Simulation summary

C24H30Cd2N2O10 (P-1, No. 2) was studied in r2SCAN+rVV10, where its electron mass (at 6° from a) equals 2.2 m_e and its electron mass (at 13° from c) equals 4.6 m_e.

Within r2SCAN+rVV10, CuCd2Cl6 (C2/m) is found to have an electron mass (along b) of 1.5 m_e, an electron mass (at 6° from a) of 1.7 m_e and an electron mass (at 6° from the normal to the ab plane) of 18 m_e.

RbNa2ScBr6 (R3) was studied in r2SCAN+rVV10, where its electron mass (in the ab plane) equals 32 m_e and its electron mass (along c) equals 12 m_e.

Within r2SCAN+rVV10, BOF (Cm) is found to have an electron mass (along b) of 0.56 m_e, an electron mass (along c) of 5.8 m_e and an electron mass (normal to the bc plane) of 41 m_e.

Within r2SCAN+U, EuFe4Cm3O12 (Pm, No. 6) is found to have an electron mass (at 7° from the normal to the ab plane) of 11 m_e and an electron mass (at 7° from a) of 18 m_e.

Within r2SCAN, Ca2WN3 (P-1, No. 2) is found to have an electron mass (at 20° from [1−1−1]) of 0.70 m_e, an electron mass (at 22° from a) of 0.99 m_e and an electron mass (at 20° from [11−1]) of 1.1 m_e.

TlFeBr4 (I4_1/amd, No. 141) was studied in r2SCAN+U+rVV10, where its electron mass (in the ab plane) equals 4.4 m_e and its electron mass (along c) equals 26 m_e.

Within r2SCAN+rVV10, C6H6IN (P3_2, No. 145) is found to have an electron mass (in the ab plane) of 6.9 m_e and an electron mass (along c) of 1.8 m_e.